Computed values

Q: What does r²SCAN give for Ti2N2F in I4/mmm?
A: The volume of the unit cell (10 atoms) is 105.0 Å³.

Task: estimate the rev-vdW-DF2 result for anti-CdI2-type tantalum hemicarbide.
Answer: volume of the unit cell (3 atoms) 41.23 Å³

Q: What does r²SCAN give for Al₄Ag₅ in #71?
A: The volume of the unit cell is 294.9 Å³, the number of formula units Z is 2 and the volume per atom is 16.38 Å³.

Q: What does r²SCAN give for AlTl₂NaF₆ in #166?
A: The volume of the unit cell (hexagonal axes) is 895.2 Å³ and the number of formula units Z is 6.

Task: estimate the r²SCAN+rVV10 result for AuCeBaTeSe₂ in #63.
Answer: volume of the unit cell (Z = 4) 729.1 Å³

Q: What does GGA-PBEsol give for CdIrSr₂ in #8?
A: The volume of the unit cell is 273.7 Å³, the number of formula units Z is 2 and the volume per atom is 34.21 Å³.

Task: estimate the SevenNet-0 (machine-learned potential) result for Ga₂InAs₃ in #44.
Answer: volume of the unit cell (12 atoms) 307.7 Å³

Task: estimate the GGA-PBEsol result for CuAg7P4 in P-43m.
Answer: volume of the unit cell (12 atoms) 207.0 Å³

Task: estimate the PET-OMAD-S (machine-learned potential) result for NbTa2CN2 in P-6m2.
Answer: volume of the unit cell 65.15 Å³ and number of formula units Z 1

Q: What does SevenNet-0 (machine-learned potential) give for Pb₃MgS₃Se in #38?
A: The volume of the unit cell (Z = 2) is 409.3 Å³.

Task: estimate the HSE result for potassium osmate in #189.
Answer: volume of the unit cell (7 atoms) 114.5 Å³

Task: estimate the LAK result for In₂Na₂GeSe₆ in #9.
Answer: volume of the unit cell 1321 Å³, number of atoms in the cell 44 and volume per atom 30.02 Å³